{"formula": "orthorhombic Li2CsCl3", "sg": "Immm", "case": "in the unit cell of Li2TlCl3", "xc": "r²SCAN0", "computed minimum vertical band gap [eV]": 8.013}
{"formula": "hexagonal AuCuGa2O4", "sg": "P-6m2", "xc": "DD-PBE0", "computed minimum vertical band gap [eV]": 2.970}
{"formula": "trigonal In5GaSb5As", "sg": "P3m1", "case": "(0001) in-plane biaxial strain of +1.5%", "xc": "HSE06 hybrid DFT", "computed minimum vertical band gap [eV]": 0.161}
{"formula": "PbZn5S4Te2", "sg": "Cm", "xc": "DFT-LDA", "computed minimum vertical band gap [eV]": 1.183}
{"formula": "rhombohedral CdPb3Se3Te", "sg": "R3m", "xc": "mTASK", "computed minimum vertical band gap [eV]": 2.586}
{"formula": "tetragonal SnSi3", "sg": "P-4m2", "case": "under 2 GPa pressure", "xc": "DFT-LDA", "remark": "doubtful: the gap is so narrow that the bands may be crossed or inverted", "computed minimum vertical band gap [eV]": 0.395}
{"formula": "monoclinic C18H10Br2N2O4", "sg": "P2_1/c", "case": "under 0.5 GPa pressure", "xc": "HSE06+D3(BJ)", "computed minimum vertical band gap [eV]": 2.367}
{"formula": "tetragonal CsHBr2", "sg": "I4/mcm", "case": "in the unit cell of TlHBr2", "xc": "DD-RSH-CAM", "computed minimum vertical band gap [eV]": 7.659}
{"formula": "tetragonal CuCd2GaS4", "sg": "I-42m", "case": "ε_[001] = -1%, uniaxial", "xc": "r2SCAN meta-GGA", "computed minimum vertical band gap [eV]": 0.993}
{"formula": "rhombohedral In6NP4As", "sg": "R3", "case": "(0001) in-plane biaxial strain of -2%", "xc": "HSE06 hybrid DFT", "computed minimum vertical band gap [eV]": 0.511}
{"formula": "orthorhombic Sr5Se4Te", "sg": "Immm", "case": "+3.6% [001] uniaxial strain, lateral dimensions fixed", "xc": "HSE06 hybrid DFT", "computed minimum vertical band gap [eV]": 2.906}
{"formula": "hexagonal CsAcSe2", "sg": "P6_3/mmc", "case": "in the unit cell of CsAcS2", "xc": "DD-r²SCANH", "computed minimum vertical band gap [eV]": 3.964}
{"formula": "tetragonal BeMgSn2P4", "sg": "I-42m", "xc": "SCAN", "computed minimum vertical band gap [eV]": 1.097}
{"formula": "cubic VRhSn", "sg": "F-43m", "xc": "HSE06 hybrid DFT", "computed minimum vertical band gap [eV]": 1.685}
{"formula": "trigonal Sn2As2Se5", "sg": "P-3m1", "case": "under +3% shear between [1-100] and [0001]", "xc": "HSE06+D3", "computed minimum vertical band gap [eV]": 0.584, "ΔE vs. the undeformed cell [meV per atom]": 0.790, "shear stress τ [GPa]": 0.312}
{"formula": "rhombohedral S", "sg": "R-3", "case": "at 1.5 GPa", "xc": "GW (G0W0 from r²SCAN)", "computed minimum vertical band gap [eV]": 3.649}